First-principles data

| Compound | Symmetry | Functional | Remark | Result |
|---|---|---|---|---|
| MgNi on amorphous HfO2 | - | DFT (r2SCAN) | a learned potential made the glass; this method failed a lab check: effective work function on HfO₂ | effective gate work function φm,eff 3.416 eV |
| tetragonal ScMg2Pt3 | P4/mmm | DFT (r2SCAN) | - | scandium 3d occupation number per atom 1.9; band center ε_3d − EF of occupied Sc states -3.18 eV; platinum 5d occupation number per atom 9.3; band center ε_5d − EF of occupied Pt states -3.56 eV |
| trigonal LiTlZrBr6 | P-31c | r2SCAN+rVV10 | - | theoretical Eg (direct) 2.56 eV; theoretical band gap including spin-orbit coupling 2.33 eV |
| rhombohedral LiHf3N4 | R-3m | DFT (r2SCAN) | - | bulk modulus B0 166 GPa |